Computed values

Task: estimate the DFT-r2SCAN result for NbNiB2 in Pnma.
Answer: average linear thermal expansion coefficient at 300 K 6.5 ×10⁻⁶ K⁻¹, average linear thermal expansion coefficient between 300 and 1000 K 8.0 ×10⁻⁶ K⁻¹, fully quasi-harmonic thermal expansion coefficient at 300 K 6.7 ×10⁻⁶ K⁻¹, electronic thermal expansion coefficient α_el 0.1 ×10⁻⁶ K⁻¹, thermodynamic Gruneisen parameter (300 K) 1.71 and thermal pressure coefficient at 300 K 5.4 MPa/K

Q: What does r2SCAN+rVV10 give for Pt2Te3 in R-3m, #166?
A: The average linear thermal expansion coefficient at 300 K is 10.3 ×10⁻⁶ K⁻¹, the fully quasi-harmonic thermal expansion coefficient at 300 K is 11.5 ×10⁻⁶ K⁻¹, the electronic thermal expansion coefficient α_el is 0.2 ×10⁻⁶ K⁻¹, the thermodynamic Gruneisen parameter (300 K) is 0.91, the thermal pressure coefficient at 300 K is 1.5 MPa/K and the zero-point lattice expansion ΔV/V is 0.23 % of volume.

Task: estimate the DFT-r2SCAN result for naquite (FeSi).
Answer: average linear thermal expansion coefficient at 300 K 8.4 ×10⁻⁶ K⁻¹, average linear thermal expansion coefficient between 300 and 1000 K 9.3 ×10⁻⁶ K⁻¹, fully quasi-harmonic thermal expansion coefficient at 300 K 8.7 ×10⁻⁶ K⁻¹, electronic thermal expansion coefficient α_el -0.2 ×10⁻⁶ K⁻¹, thermodynamic Gruneisen parameter (300 K) 1.45 and thermal pressure coefficient at 300 K 4.7 MPa/K
Measurements on it find a linear thermal expansion coefficient of 13 10⁻⁶/K (298 K).

Q: What does DFT-r2SCAN give for cubic CoSe2 in Pa-3?
A: The average linear thermal expansion coefficient at 300 K is 12.8 ×10⁻⁶ K⁻¹, the average linear thermal expansion coefficient between 300 and 1000 K is 13.3 ×10⁻⁶ K⁻¹, the fully quasi-harmonic thermal expansion coefficient at 300 K is 13.6 ×10⁻⁶ K⁻¹, the electronic thermal expansion coefficient α_el is -0.1 ×10⁻⁶ K⁻¹, the thermodynamic Gruneisen parameter (300 K) is 1.49 and the thermal pressure coefficient at 300 K is 3.4 MPa/K.

Task: estimate the DFT-r2SCAN result for PtIn6Ge2O9 in Fm-3m.
Answer: average linear thermal expansion coefficient at 300 K 9.5 ×10⁻⁶ K⁻¹, average linear thermal expansion coefficient between 300 and 1000 K 10.6 ×10⁻⁶ K⁻¹, fully quasi-harmonic thermal expansion coefficient at 300 K 10.0 ×10⁻⁶ K⁻¹, thermodynamic Gruneisen parameter (300 K) 1.65, thermal pressure coefficient at 300 K 3.9 MPa/K and zero-point lattice expansion ΔV/V 0.62 % of volume

Q: What does DFT-r2SCAN give for Pd2Y3Si3 in Cmcm, #63?
A: The average linear thermal expansion coefficient at 300 K is 12.5 ×10⁻⁶ K⁻¹, the average linear thermal expansion coefficient between 300 and 1000 K is 12.9 ×10⁻⁶ K⁻¹, the fully quasi-harmonic thermal expansion coefficient at 300 K is 14.2 ×10⁻⁶ K⁻¹, the electronic thermal expansion coefficient α_el is -0.1 ×10⁻⁶ K⁻¹, the thermodynamic Gruneisen parameter (300 K) is 1.90 and the thermal pressure coefficient at 300 K is 3.7 MPa/K.

Q: What does DFT-r2SCAN give for Al5Ni2Zr in I4/mmm, #139?
A: The average linear thermal expansion coefficient at 300 K is 10.6 ×10⁻⁶ K⁻¹, the average linear thermal expansion coefficient between 300 and 1000 K is 11.6 ×10⁻⁶ K⁻¹, the fully quasi-harmonic thermal expansion coefficient at 300 K is 11.1 ×10⁻⁶ K⁻¹, the electronic thermal expansion coefficient α_el is 0.1 ×10⁻⁶ K⁻¹, the thermodynamic Gruneisen parameter (300 K) is 1.60 and the thermal pressure coefficient at 300 K is 4.1 MPa/K.

Task: estimate the DFT-r2SCAN result for Y2C3N6 in C2/m, #12.
Answer: average linear thermal expansion coefficient at 300 K 8.4 ×10⁻⁶ K⁻¹, average linear thermal expansion coefficient between 300 and 1000 K 9.3 ×10⁻⁶ K⁻¹, fully quasi-harmonic thermal expansion coefficient at 300 K 8.7 ×10⁻⁶ K⁻¹, thermodynamic Gruneisen parameter (300 K) 1.12, thermal pressure coefficient at 300 K 2.4 MPa/K and zero-point lattice expansion ΔV/V 0.74 % of volume

Q: What does DFT-r2SCAN give for Cr3Si-type AlMo3?
A: The average linear thermal expansion coefficient at 300 K is 6.0 ×10⁻⁶ K⁻¹, the average linear thermal expansion coefficient between 300 and 1000 K is 6.6 ×10⁻⁶ K⁻¹, the fully quasi-harmonic thermal expansion coefficient at 300 K is 6.2 ×10⁻⁶ K⁻¹, the electronic thermal expansion coefficient α_el is 0.1 ×10⁻⁶ K⁻¹, the thermodynamic Gruneisen parameter (300 K) is 1.69 and the thermal pressure coefficient at 300 K is 4.2 MPa/K.
In experiments on it, the linear thermal expansion coefficient is 7.7 10⁻⁶/K.

Q: What does DFT-r2SCAN give for CdZnS2 in Pmc21?
A: The average linear thermal expansion coefficient at 300 K is 6.3 ×10⁻⁶ K⁻¹, the average linear thermal expansion coefficient between 300 and 1000 K is 7.1 ×10⁻⁶ K⁻¹, the fully quasi-harmonic thermal expansion coefficient at 300 K is 6.5 ×10⁻⁶ K⁻¹, the thermodynamic Gruneisen parameter (300 K) is 0.75, the thermal pressure coefficient at 300 K is 1.3 MPa/K and the zero-point lattice expansion ΔV/V is 0.48 % of volume.